{"compound": "monoclinic Ca2HfZrO6 (calcium hafnium zirconium oxide)", "space_group": "P21/c, No. 14", "system": "missing Hf atom (VHf)", "method": "hybrid DFT (HSE06)", "transition level above valence band (+4/+3) [eV]": 0.20, "transition level below conduction band (+4/+3) [eV]": 5.66, "transition level above valence band (0/-4) [eV]": 1.88, "transition level below conduction band (0/-4) [eV]": 3.97}
{"compound": "YB3O6", "space_group": "Ibam", "system": "O vacancy, site 16k at 0.15 0.4 0.15", "method": "r2SCAN with HSE06 band edges", "transition level above valence band (+2/0) [eV]": 3.42, "transition level below conduction band (+2/0) [eV]": 3.51, "transition level above valence band (0/-1) [eV]": 5.99, "transition level below conduction band (0/-1) [eV]": 0.94, "transition level above valence band (-1/-2) [eV]": 6.36, "transition level below conduction band (-1/-2) [eV]": 0.57}
{"compound": "monoclinic ordered Mg0.5Zn0.5Se", "space_group": "Cm, No. 8", "system": "missing Se atom (VSe), site at 0.93 0 0.32, multiplicity 2, Wyckoff letter a", "method": "r2SCAN+rVV10 with HSE06 band edges", "transition level above valence band (+2/0) [eV]": 1.62, "transition level below conduction band (+2/0) [eV]": 1.37, "transition level above valence band (0/-1) [eV]": 2.72, "transition level below conduction band (0/-1) [eV]": 0.28, "transition level above valence band (-1/-2) [eV]": 2.77, "transition level below conduction band (-1/-2) [eV]": 0.23}
{"compound": "calcium ferrite-type magnesium aluminum oxide", "space_group": "Pnma, No. 62", "system": "native Al interstitial (Al_i)", "method": "DD-RSH-CAM", "remark": "further charges may be stable", "transition level above valence band (+3/+2) [eV]": 5.97, "transition level below conduction band (+3/+2) [eV]": 3.11, "transition level above valence band (+2/+1) [eV]": 6.95, "transition level below conduction band (+2/+1) [eV]": 2.12, "transition level above valence band (+1/0) [eV]": 9.05, "transition level below conduction band (+1/0) [eV]": 0.03}
{"compound": "Cu3PSe4", "space_group": "Pmn21", "system": "Zn on Cu's site, site 2a at 0 0.15 0", "method": "DD-RSH-CAM", "remark": "further charges may be stable", "transition level above valence band (+1/-1) [eV]": 1.24, "transition level below conduction band (+1/-1) [eV]": 0.03}
{"compound": "Sr4SeS3", "space_group": "C2/m", "system": "Se vacancy", "method": "hybrid DFT (HSE06)", "remark": "further charges may be stable", "transition level above valence band (+2/+1) [eV]": 1.62, "transition level below conduction band (+2/+1) [eV]": 1.66, "transition level above valence band (+1/0) [eV]": 2.75, "transition level below conduction band (+1/0) [eV]": 0.52}
{"compound": "monoclinic Ca6Bi2AsP", "space_group": "P21/c, No. 14", "system": "Li atom occupying a Ca lattice site (LiCa), Wyckoff position 4e at (0.14, 0.04, 0.25)", "method": "hybrid DFT (HSE06)", "remark": "further charges may be stable", "transition level above valence band (0/-1) [eV]": 0.14, "transition level below conduction band (0/-1) [eV]": 1.23}
{"compound": "monoclinic BaSF", "space_group": "C2/m, No. 12", "system": "O atom occupying a F lattice site (OF)", "method": "r2SCAN with HSE06 band edges", "remark": "further charges may be stable", "transition level above valence band (0/-1) [eV]": 0.96, "transition level below conduction band (0/-1) [eV]": 2.69}
{"compound": "triclinic AgZn3GaS5 (silver zinc gallium sulfide)", "space_group": "P1, No. 1", "system": "N atom occupying a S lattice site (NS), site at 0.14 0.52 0.61, multiplicity 1, Wyckoff letter a", "method": "r2SCAN with HSE06 band edges", "remark": "further charges may be stable", "transition level above valence band (0/-1) [eV]": 0.38, "transition level below conduction band (0/-1) [eV]": 2.48}
{"compound": "rhombohedral yttrium cyanamide", "space_group": "R-3c, No. 167", "system": "Ca atom occupying an Y lattice site (CaY)", "method": "r2SCAN with HSE06 band edges", "remark": "further charges may be stable", "transition level above valence band (0/-1) [eV]": 1.22, "transition level below conduction band (0/-1) [eV]": 4.00}
{"compound": "BaIn2O4", "space_group": "P21/c", "system": "K on Ba's site, site 4e at 0.08 0.24 0.44", "method": "hybrid DFT (HSE06)", "remark": "further charges may be stable", "transition level above valence band (+1/-1) [eV]": 0.55, "transition level below conduction band (+1/-1) [eV]": 2.23}
{"compound": "monoclinic Sc2GeTe4", "space_group": "C2/m, No. 12", "system": "missing Te atom (VTe), 4i site at (0.12, 0, 0.46)", "method": "r2SCAN+rVV10 with HSE06 band edges", "remark": "further charges may be stable", "transition level above valence band (+2/0) [eV]": 0.67, "transition level below conduction band (+2/0) [eV]": 0.13}
{"compound": "amorphous Nb28.57O71.43", "system": "missing O atom (VO), averaged over sites", "method": "hybrid DFT (HSE06)", "remark": "this method failed its lab check; a learned potential made the glass; the carrier often lies away from the defect", "transition level above valence band (+2/0) [eV]": 3.74, "transition level below conduction band (+2/0) [eV]": 0.57}
{"compound": "monoclinic YSc2In3Se6 (yttrium scandium indium selenide)", "space_group": "C2/m, No. 12", "system": "missing Sc atom (VSc)", "method": "r2SCAN+rVV10 with HSE06 band edges", "transition level above valence band (0/-1) [eV]": 0.00, "transition level below conduction band (0/-1) [eV]": 0.73, "transition level above valence band (-1/-2) [eV]": 0.01, "transition level below conduction band (-1/-2) [eV]": 0.72, "transition level above valence band (-2/-3) [eV]": 0.02, "transition level below conduction band (-2/-3) [eV]": 0.71}
{"compound": "amorphous O75W25", "system": "native O interstitial (O_i), averaged over sites", "method": "hybrid DFT (HSE06)", "remark": "this method failed its lab check; a learned potential made the glass", "transition level above valence band (+1/0) [eV]": 2.06, "transition level below conduction band (+1/0) [eV]": 1.70, "transition level above valence band (-1/-2) [eV]": 1.48, "transition level below conduction band (-1/-2) [eV]": 2.28, "transition level above valence band (+1/-1) [eV]": 2.35, "transition level below conduction band (+1/-1) [eV]": 1.42}
{"compound": "Ga3AlO6", "space_group": "R-3", "system": "O vacancy, site 18f at 0.01 0.7 0.12", "method": "r2SCAN with HSE06 band edges", "remark": "further charges may be stable", "transition level above valence band (+2/0) [eV]": 3.31, "transition level below conduction band (+2/0) [eV]": 1.96}